First-principles data

Crystal; Symmetry; System; Theory; Remark; Result
Y2CrC2; C2/m; -; DFT (r2SCAN); -; "C11 213 GPa; C12 46.6 GPa; C13 64.6 GPa; C22 247 GPa; C23 49.9 GPa; C33 210 GPa"
Tc4GeSi; P4/mmm; -; r2SCAN with the coupling to phonons; -; electronic heat capacity coefficient γel (r2SCAN functional) 9.25 mJ/(mol K²)
magnesium metaphosphate (MgP2O6); C2/c; Mg vacancy, Wyckoff 4c, x = 0.25, y = 0.25, z = 0, in the chemical potential limit that most favors the defect; r2SCAN with HSE06 band edges; further charges may be stable; formation energy with the Fermi level at midgap 0.50 eV
NbSbF10; P-1; -; r2SCAN+rVV10; -; "Sb NQCC (absolute value) 123 MHz; max. NQR freq. (Sb) 34.1 MHz"